Simulation summary

Cs3Ca2F7 (space group I4/mmm) was studied in DFT-r2SCAN, where its net moment equals 0.00 μB/formula unit. LuGG garnet was studied in DFT-r2SCAN, where its total magnetic moment equals 0.00 μB per formula unit.